formula, space group, case, functional, work function [eV]
NbV2B4, Immm, "(011) surface, ending in half a plane of Nb over V", r2SCAN, 3.8
Bi3In3Sr2, "Pmmm, no. 47", "(0 1 0) slab, top layer In3Bi, then Sr2Bi2", r²SCAN+rVV10, 4.1
MoW, -, "(111)-cut slab, ≈7 Å thick, W → Ru substitution at the outermost W sites", optB86b-vdW, 4.7
CoAl6, Cmcm, "(101) surface, no spin", r2SCAN, 4.3
Ca2AgSi3, Fmmm, "(010) surface, ending in half a plane of Ca over AgSi3", r2SCAN, 2.0
MnRh2Al, Fm-3m, "(110) surface, 4.2 Å film", HSE06, 4.6
ZnPt5Ti4, "P4/mmm, no. 123", "(1 1 0) slab, film 7.9 angstroms in thickness", HSE06, 4.3
Sc4P3S, "Cmmm, no. 65", "(0 1 0) slab, top layer Sc2PS, then Sc2P2", r2SCAN, 3.3